{"compound": "AgBrF", "space_group": "#15", "method": "r2SCAN", "ΔE_hull [meV per atom]": 20, "cohesive energy (E_coh) [eV atom⁻¹]": 2.50, "DOS at E_F [per eV per atom]": 0.32, "bare linear specific-heat coefficient γ_b [mJ/(mol K²)]": 2.22, "ρ_calc [g/cm^3]": 5.21}
{"compound": "Rh5Fe4", "space_group": "#139", "method": "r2SCAN", "ΔE_hull [meV per atom]": 142, "cohesive energy (E_coh) [eV atom⁻¹]": 5.16, "DOS at E_F [per eV per atom]": 0.81, "bare linear specific-heat coefficient γ_b [mJ/(mol K²)]": 17.10, "ρ_calc [g/cm^3]": 10.19}
{"compound": "MnUAsN", "space_group": "#129", "method": "r2SCAN", "ΔE_hull [meV per atom]": 0.0, "cohesive energy (E_coh) [eV atom⁻¹]": 5.27, "DOS at E_F [per eV per atom]": 0.46, "bare linear specific-heat coefficient γ_b [mJ/(mol K²)]": 4.32, "ρ_calc [g/cm^3]": 9.24, "formation energy E_f calculated with spin–orbit coupling (SOC) [eV atom⁻¹]": -1.203}
{"compound": "NbPd14Sb", "space_group": "P4/mmm", "method": "r2SCAN", "ΔE_hull [meV per atom]": 51, "cohesive energy (E_coh) [eV atom⁻¹]": 4.39, "DOS at E_F [per eV per atom]": 0.77, "bare linear specific-heat coefficient γ_b [mJ/(mol K²)]": 29.1, "ρ_calc [g/cm^3]": 11.55, "formation energy E_f calculated with spin–orbit coupling (SOC) [eV atom⁻¹]": -0.234}
{"compound": "GaPt2Mg3Li2", "space_group": "#115", "method": "r2SCAN", "ΔE_hull [meV per atom]": 0.0, "cohesive energy (E_coh) [eV atom⁻¹]": 3.50, "DOS at E_F [per eV per atom]": 0.32, "bare linear specific-heat coefficient γ_b [mJ/(mol K²)]": 6.16, "ρ_calc [g/cm^3]": 7.30, "formation energy E_f calculated with spin–orbit coupling (SOC) [eV atom⁻¹]": -0.674}
{"compound": "IrSc2Si3", "space_group": "#8", "method": "r2SCAN", "ΔE_hull [meV per atom]": 80, "cohesive energy (E_coh) [eV atom⁻¹]": 5.71, "DOS at E_F [per eV per atom]": 0.53, "bare linear specific-heat coefficient γ_b [mJ/(mol K²)]": 7.50, "ρ_calc [g/cm^3]": 6.25, "formation energy E_f calculated with spin–orbit coupling (SOC) [eV atom⁻¹]": -0.844}
{"compound": "Ir3Ni2V3", "space_group": "#71", "method": "r2SCAN", "ΔE_hull [meV per atom]": 70, "cohesive energy (E_coh) [eV atom⁻¹]": 5.99, "DOS at E_F [per eV per atom]": 0.85, "bare linear specific-heat coefficient γ_b [mJ/(mol K²)]": 16.00, "ρ_calc [g/cm^3]": 13.64, "formation energy E_f calculated with spin–orbit coupling (SOC) [eV atom⁻¹]": -0.400}
{"compound": "Ru2FeTi3", "space_group": "#123", "method": "r2SCAN", "ΔE_hull [meV per atom]": 6, "cohesive energy (E_coh) [eV atom⁻¹]": 5.85, "DOS at E_F [per eV per atom]": 0.24, "bare linear specific-heat coefficient γ_b [mJ/(mol K²)]": 3.48, "ρ_calc [g/cm^3]": 7.94}
{"compound": "AgPt3Mg4", "space_group": "#166", "method": "r2SCAN", "ΔE_hull [meV per atom]": 18, "cohesive energy (E_coh) [eV atom⁻¹]": 4.07, "DOS at E_F [per eV per atom]": 0.31, "bare linear specific-heat coefficient γ_b [mJ/(mol K²)]": 5.84, "ρ_calc [g/cm^3]": 10.24, "formation energy E_f calculated with spin–orbit coupling (SOC) [eV atom⁻¹]": -0.694}
{"compound": "Li4AgGaAl2", "space_group": "P-4m2", "method": "r2SCAN", "ΔE_hull [meV per atom]": 0.0, "cohesive energy (E_coh) [eV atom⁻¹]": 2.69, "DOS at E_F [per eV per atom]": 0.21, "bare linear specific-heat coefficient γ_b [mJ/(mol K²)]": 3.92, "ρ_calc [g/cm^3]": 3.55}
{"compound": "C14 Laves phase TiFe2", "space_group": "P63/mmc", "method": "r2SCAN", "ΔE_hull [meV per atom]": 7, "cohesive energy (E_coh) [eV atom⁻¹]": 4.88, "DOS at E_F [per eV per atom]": 0.51, "bare linear specific-heat coefficient γ_b [mJ/(mol K²)]": 3.60, "ρ_calc [g/cm^3]": 6.64}
{"compound": "YPtSi3", "space_group": "I4mm", "method": "r2SCAN", "ΔE_hull [meV per atom]": 75, "cohesive energy (E_coh) [eV atom⁻¹]": 5.52, "DOS at E_F [per eV per atom]": 0.29, "bare linear specific-heat coefficient γ_b [mJ/(mol K²)]": 3.45, "ρ_calc [g/cm^3]": 7.08, "formation energy E_f calculated with spin–orbit coupling (SOC) [eV atom⁻¹]": -0.761}
{"compound": "Ni12LaB6", "space_group": "#36", "method": "r2SCAN", "ΔE_hull [meV per atom]": 0.0, "cohesive energy (E_coh) [eV atom⁻¹]": 5.51, "DOS at E_F [per eV per atom]": 0.43, "bare linear specific-heat coefficient γ_b [mJ/(mol K²)]": 19.2, "ρ_calc [g/cm^3]": 7.81, "expt.": "Ni12LaB6 (phase not stated): Sommerfeld coefficient 33.2 mJ/(mol K²)"}
{"compound": "ZrWIr6", "space_group": "P-6m2", "method": "r2SCAN", "ΔE_hull [meV per atom]": 0.0, "cohesive energy (E_coh) [eV atom⁻¹]": 7.64, "DOS at E_F [per eV per atom]": 0.39, "bare linear specific-heat coefficient γ_b [mJ/(mol K²)]": 7.36, "ρ_calc [g/cm^3]": 19.84, "formation energy E_f calculated with spin–orbit coupling (SOC) [eV atom⁻¹]": -0.577}
{"compound": "La4IrZn", "space_group": "F-43m", "method": "r2SCAN", "ΔE_hull [meV per atom]": 11, "cohesive energy (E_coh) [eV atom⁻¹]": 4.51, "DOS at E_F [per eV per atom]": 0.70, "bare linear specific-heat coefficient γ_b [mJ/(mol K²)]": 9.90, "ρ_calc [g/cm^3]": 7.68, "formation energy E_f calculated with spin–orbit coupling (SOC) [eV atom⁻¹]": -0.450}
{"compound": "BaSrZn10", "space_group": "Pmmm", "method": "r2SCAN", "ΔE_hull [meV per atom]": 54, "cohesive energy (E_coh) [eV atom⁻¹]": 1.75, "DOS at E_F [per eV per atom]": 0.37, "bare linear specific-heat coefficient γ_b [mJ/(mol K²)]": 10.6, "ρ_calc [g/cm^3]": 6.42}
{"compound": "Cu2Sc2Si3", "space_group": "#63", "method": "r2SCAN", "ΔE_hull [meV per atom]": 2, "cohesive energy (E_coh) [eV atom⁻¹]": 4.90, "DOS at E_F [per eV per atom]": 0.26, "bare linear specific-heat coefficient γ_b [mJ/(mol K²)]": 4.27, "ρ_calc [g/cm^3]": 4.66}
{"compound": "VTi3S8", "space_group": "#166", "method": "r²SCAN+rVV10", "ΔE_hull [meV per atom]": 36, "cohesive energy (E_coh) [eV atom⁻¹]": 5.06, "DOS at E_F [per eV per atom]": 0.29, "bare linear specific-heat coefficient γ_b [mJ/(mol K²)]": 8.3, "ρ_calc [g/cm^3]": 3.21}
{"compound": "NbGa2", "space_group": "Pnma", "method": "r2SCAN", "ΔE_hull [meV per atom]": 0.0, "cohesive energy (E_coh) [eV atom⁻¹]": 4.41, "DOS at E_F [per eV per atom]": 0.33, "bare linear specific-heat coefficient γ_b [mJ/(mol K²)]": 2.31, "ρ_calc [g/cm^3]": 8.01}
{"compound": "Mn2Fe4Ga2C", "space_group": "P4/mmm", "method": "r2SCAN", "ΔE_hull [meV per atom]": 42, "cohesive energy (E_coh) [eV atom⁻¹]": 4.36, "DOS at E_F [per eV per atom]": 0.50, "bare linear specific-heat coefficient γ_b [mJ/(mol K²)]": 10.62, "ρ_calc [g/cm^3]": 7.40}
{"compound": "Zn5Y4Ba", "space_group": "#123", "method": "r2SCAN", "ΔE_hull [meV per atom]": 44, "cohesive energy (E_coh) [eV atom⁻¹]": 2.91, "DOS at E_F [per eV per atom]": 0.83, "bare linear specific-heat coefficient γ_b [mJ/(mol K²)]": 19.6, "ρ_calc [g/cm^3]": 5.59}
{"compound": "TaTiB2", "space_group": "#38", "method": "r2SCAN", "ΔE_hull [meV per atom]": 0.0, "cohesive energy (E_coh) [eV atom⁻¹]": 7.17, "DOS at E_F [per eV per atom]": 0.36, "bare linear specific-heat coefficient γ_b [mJ/(mol K²)]": 3.44, "ρ_calc [g/cm^3]": 9.56, "formation energy E_f calculated with spin–orbit coupling (SOC) [eV atom⁻¹]": -0.911}
{"compound": "Ru4Sc3Sb", "space_group": "#166", "method": "r2SCAN", "ΔE_hull [meV per atom]": 13, "cohesive energy (E_coh) [eV atom⁻¹]": 5.58, "DOS at E_F [per eV per atom]": 0.59, "bare linear specific-heat coefficient γ_b [mJ/(mol K²)]": 11.04, "ρ_calc [g/cm^3]": 8.46, "formation energy E_f calculated with spin–orbit coupling (SOC) [eV atom⁻¹]": -0.594}
{"compound": "NiZr3Ge3", "space_group": "#12", "method": "r2SCAN", "ΔE_hull [meV per atom]": 10, "cohesive energy (E_coh) [eV atom⁻¹]": 5.62, "DOS at E_F [per eV per atom]": 0.46, "bare linear specific-heat coefficient γ_b [mJ/(mol K²)]": 7.63, "ρ_calc [g/cm^3]": 7.50}